## rhombohedral Cd4ZnS5 [R3m, #160], p-type carriers
HSE06 with spin–orbit coupling results
thermoelectric power at 600 K and a carrier density of 1e+18 cm⁻³: 654 uV/K
thermoelectric power at 600 K and a carrier density of 1e+19 cm⁻³: 457 uV/K
thermoelectric power at 600 K and a carrier density of 1e+20 cm⁻³: 267 uV/K
thermoelectric power at 600 K and a carrier density of 1e+21 cm⁻³: 118 uV/K